When the (121) surface of Tm3Cu4Ge4 [Immm] is calculated with the study of adsorption in HSE06+D4 (starting from r2SCAN's structures), the adsorption energy ΔE_H calculated with HSE06+D4 is -0.52 eV, the ΔE_ads(CO) at the HSE06-D4 level is -0.85 eV and the HSE06-D4 adsorption energy of H relative to that of CO is 0.33 eV. When CSe2 [R-3c] (at 1 GPa) is calculated with rVV10, the mean atomic volume is 26 Å³/atom.